First-principles data

smithsonite (ZnCO3) (R-3c)
functional: PET-OMAD-S (machine-learned potential)
volume of the conventional unit cell (hexagonal axes, Z = 6): 280.0 Å³

Mo4Cr5 (I4/mmm, #139)
functional: SevenNet-0 (machine-learned potential)
cell volume V (18 atoms): 246.0 Å³